Simulation summary

Calculations on CaFe2PN (Cmcm) with r²SCAN yield a F_vib(50 K) of 55 meV per atom, a F_vib(100 K) of 54 meV per atom, a F_vib(200 K) of 44 meV per atom, a F_vib(298 K) of 26 meV per atom, a F_vib(600 K) of -67 meV per atom and a F_vib(1000 K) of -249 meV per atom. Calculations on Tl2SnCl6 (Fm-3m) with r²SCAN+rVV10 yield a C11 of 33.1 GPa, a C12 of 17.8 GPa and a C44 of 15.3 GPa. Calculations on SrMgB2O5 (P21/c) with r²SCAN yield a formation energy from the elements of -3.0 eV atom⁻¹. With HSE, we obtain for interstitial Mg in Mg3HgTe4 (P-43m) (remark: further charges may be stable) a (2+/+) double donor level above the valence band of 1.89 eV, a (2+/+) double donor level below the conduction band of 0.10 eV, a (+/0) donor level above the valence band of 1.96 eV and a (+/0) donor level below the conduction band of 0.03 eV. With r²SCAN+U, we obtain for the (1 0 0) surface of rock-salt MnO (Fm-3m) (MnO termination above MnO, from the bulk band edges) a conduction band minimum below the vacuum level of 2.2 eV. With r²SCAN with HSE06 band edges, we obtain for interstitial H (H(i)) in KO3S2 (Cc) (in the growth that favours it most) an energy of defect formation with the Fermi level at the gap centre of 1.38 eV. Calculations on Ca2MnO6Sb (C2/m) with DFT-LDA (remark: not the ground state) yield a magnetic moment per atom of 0.4 μ_B/atom. With r²SCAN+rVV10, we obtain for IrNb9S20 (P-1) a theoretical Eg^SOC of 0.00 eV.